r²SCAN predicts that monoclinic ZnAu2GeS2Se2 (C2, No. 5) has a lowest optical phonon at the zone centre (negative if imaginary) of 47.68 cm⁻¹.
MACE-MPA-0 (machine-learned potential) predicts that tetragonal Ir2CuZn (P4mm, No. 99) (+1.5% [100] uniaxial strain, lateral dimensions fixed) has a lowest optical phonon at the zone centre (negative if imaginary) of 101.7 cm⁻¹.
HSE06+D3 predicts that orthorhombic HRhS2 (Pmn21, No. 31) ((010) in-plane biaxial strain of +1%) has a lowest optical phonon at the zone centre (negative if imaginary) of 96.73 cm⁻¹.
r²SCAN gives monoclinic MgCd3S2Te2 (Cm, No. 8) a lowest optical phonon at the zone centre (negative if imaginary) of 32.19 cm⁻¹, a mean electronic relative permittivity of 6.034 and a long-wavelength refractive index (mean over directions) of 2.456.
PET-OMAD-S (machine-learned potential) gives trigonal CsRb3K2As2 (P3m1, No. 156) a lowest optical phonon at the zone centre (negative if imaginary) of 42.16 cm⁻¹.
SevenNet-0 (machine-learned potential) gives cubic Ag7Sn (Fm-3m, No. 225) ((111) in-plane biaxial strain of +0.5%) a lowest optical phonon at the zone centre (negative if imaginary) of 53.60 cm⁻¹.
rVV10 predicts that orthorhombic CO2 (Pbcn, No. 60) has a lowest optical phonon at the zone centre (negative if imaginary) of -33.09 cm⁻¹.
MACE-MPA-0 (machine-learned potential) gives tetragonal AgReO4 (I-4, No. 82) a lowest optical phonon at the zone centre (negative if imaginary) of 56.35 cm⁻¹.
GGA-PBEsol gives HfTiO4 (I-4m2) (remark: doubtful: two programs disagree under PBEsol) a lowest optical phonon at the zone centre (negative if imaginary) of -125.4 cm⁻¹.
PET-OMAD-S+D3(BJ) (machine-learned potential) gives trigonal Li2BaSrSb2 (P-3m1, No. 164) a lowest optical phonon at the zone centre (negative if imaginary) of 74.96 cm⁻¹.
LDA gives trigonal GaSiSb (P-3m1, No. 164) (keeping the GaGeSb lattice) a lowest optical phonon at the zone centre (negative if imaginary) of 43.44 cm⁻¹.
r²SCAN gives trigonal BaPb2Te3 (P-3m1, No. 164) (keeping the BaSn2Te3 lattice) a lowest optical phonon at the zone centre (negative if imaginary) of 41.97 cm⁻¹.